At the DFT (PBE) level, hexagonal B6 Co2 Sm3 (space group P6_3/m, hexagonal) shows a unit cell volume of 318.1 Å³ and a number of atoms in the cell of 22. At the r2SCAN+rVV10 level, monoclinic As2 Se1 Zn4 (space group P2/m, monoclinic) shows a cell volume (Z = 2) of 293.6 Å³ and a volume per atom of 20.97 Å³. According to PET-MAD-S 1.6 (machine-learned potential), monoclinic As3 Hg2 I1 (space group C2/c, monoclinic) has a cell volume of 658.8 Å³ and a number of formula units Z of 4. According to MACE-MPA-0 (machine-learned potential), LiVO2 (space group I41/amd) has a unit-cell volume of 308.2 Å³ and a number of formula units Z of 8. According to r2SCANh, orthorhombic Nb1 O16 Ti7 (space group Immm, orthorhombic) has a cell volume V (48 atoms) of 504.0 Å³. According to MACE-MPA-0 (machine-learned potential), trigonal Cu2 In1 O4 Sc1 (space group P-3m1, trigonal) has a conventional cell volume of 109.9 Å³ and a number of formula units Z of 1. At the HSEsol level, Ca5Zn12GaSb12 (space group P-31m) shows a cell volume V (Z = 2) of 1475 Å³. At the DFT (r2SCAN) level, tetragonal Al24 Ca16 Cr3 O64 Sb1 (space group I-4, tetragonal) shows a volume of the conventional unit cell of 3212 Å³, a number of formula units Z of 2 and a volume per atom of 14.87 Å³. According to DFT (PBEsol), tetragonal Ag5 Mg1 Sc4 (space group P4/mmm, tetragonal) has a conventional cell volume of 190.7 Å³ and a number of formula units Z of 1. At the DFT (r2SCAN) level, monoclinic Ac1 Ba2 N4 Np1 (space group P2/m, monoclinic) shows a volume of the unit cell of 156.2 Å³ and a number of atoms in the cell of 8. At the DFT (PBEsol) level, orthorhombic La1 Pt4 Si4 Y1 (space group Cmmm, orthorhombic) shows a unit-cell volume of 356.7 Å³ and a number of formula units Z of 2. According to MACE-MPA-0 (machine-learned potential), Ba2CoAgN2 (space group Pmmm) has a unit-cell volume of 125.4 Å³, a number of atoms in the cell of 6 and a volume per atom of 20.90 Å³. At the GFN1-xTB (tight binding) level, tetragonal Al1 In5 P6 (space group P-4m2, tetragonal) shows a unit cell volume of 307.1 Å³, a number of atoms in the cell of 12 and a volume per atom of 25.59 Å³. At the PET-OMat-S (machine-learned potential) level, trigonal Cd5 Hg1 Te6 (space group P3m1, trigonal) shows a volume of the conventional unit cell of 437.7 Å³, a number of atoms in the cell of 12 and a volume per atom of 36.48 Å³. At the DFT (PBEsol) level, monoclinic Au1 In4 Pd2 (space group C2/m, monoclinic) shows a volume of the unit cell (Z = 2) of 295.9 Å³ and a volume per atom of 21.13 Å³. At the BLYP level, cubic Fe1 Pd1 (space group Pm-3m, cubic) (remark: not the ground state) shows a unit cell volume (2 atoms) of 30.08 Å³. At the GFN1-xTB (tight binding) level, trigonal Al1 Ga5 P5 Sb1 (space group P3m1, trigonal) shows a cell volume of 279.2 Å³ and a number of formula units Z of 1. According to DFT (r2SCAN), orthorhombic Fe1 Ge3 Mn2 (space group Cmmm, orthorhombic) has a unit cell volume of 178.4 Å³ and a number of atoms in the cell of 12. At the PET-OMAD-S (machine-learned potential) level, PbHf2W2S6 (space group P4/mmm) shows a unit cell volume of 209.8 Å³ and a number of atoms in the cell of 11. According to r2SCAN+D3(BJ), hexagonal Bi1 Cu3 O4 (space group P6_3/mmc, hexagonal) has a volume of the unit cell (16 atoms) of 214.7 Å³. According to DFT (PBE), monoclinic Ag6 Cl2 S1 Te1 (space group C2, monoclinic) has a unit-cell volume (20 atoms) of 492.8 Å³. According to DFT (r2SCAN), orthorhombic Co5 Ge1 (space group Amm2, orthorhombic) has a unit-cell volume (Z = 2) of 133.7 Å³. At the MACE-MPA-0 (machine-learned potential) level, tetragonal Co1 Mn2 Ni1 (space group P4/mmm, tetragonal) shows a volume of the conventional unit cell (Z = 1) of 49.07 Å³ and a volume per atom of 12.27 Å³. At the GFN1-xTB (tight binding) level, trigonal Al3 As1 P2 (space group P3m1, trigonal) shows a unit cell volume (6 atoms) of 128.7 Å³. At the DFT (PBE) level, monoclinic Ge1 Ir3 Pt1 Si3 (space group Pm, monoclinic) shows a volume of the conventional unit cell (Z = 1) of 120.6 Å³. According to DFT (PBEsol), tetragonal Cu4 Pd5 (space group I4/mmm, tetragonal) has a cell volume of 238.4 Å³ and a number of atoms in the cell of 18. According to hybrid DFT (HSE06), fluorite-type cobalt disilicide (space group Fm-3m, cubic) has a cell volume V (Z = 4) of 148.6 Å³. At the r2SCANh level, cubic Ba4 O12 Pb1 Zr3 (space group Im-3m, cubic) shows a unit cell volume (40 atoms) of 597.5 Å³. According to DFT (PBEsol), tetragonal In4 N5 Y1 (space group I-4m2, tetragonal) has a unit-cell volume of 318.9 Å³, a number of formula units Z of 2 and a volume per atom of 15.95 Å³. According to r2SCAN+rVV10, tetragonal Be1 Cu2 Si1 Te4 (space group I-42m, tetragonal) has a conventional cell volume of 396.2 Å³ and a number of atoms in the cell of 16. At the DFT (r2SCAN) level, body-centered cubic tantalum shows a unit cell volume of 36.21 Å³, a number of atoms in the cell of 2 and a volume per atom of 18.10 Å³. According to r2SCANh, triclinic Ag1 As8 O32 Sr3 Zr4 (space group P1, triclinic) has a unit cell volume of 709.4 Å³ and a number of formula units Z of 1.